## orthorhombic N$_{2}$H$_{9}$InP$_{2}$O$_{8}$ in Fdd2, no. 43
HSE06 results
electronic contribution to the dielectric constant: 2.57
refractive index: 1.60
birefringence Δn: 0.018
sub-gap reflectivity R: 0.054
electronic polarizability volume: 16.1 Å³ per formula unit